DFT results

According to r²SCAN with HSE06 band edges, In on the Cu site (InCu) in tetragonal InCu₂BSe₄ in I-4 (direct coordinates 0 0.5 0.25, Wyckoff symbol 2c) has a no. of unpaired electrons for defect charge +2 of 0.00, a no. of unpaired electrons for defect charge +1 of 1 and a no. of unpaired electrons for defect charge 0 of 0.00.